crystal; symmetry; functional; result
PaAlO4; I41/amd; r²SCAN; "ρ 6.95 g/cm3; cohesive energy of the solid 7.16 eV/atom"
Ni4Nd4O11; P-1; r²SCAN+U; volume per atom 11.7 A^3/atom
KMnCrSe2; I-4m2; r²SCAN; volume per atom 23.8 A^3/atom
CuGeTeCl; P3m1; r²SCAN; "ρ 4.92 g/cm3; cohesive energy of the solid 3.13 eV/atom"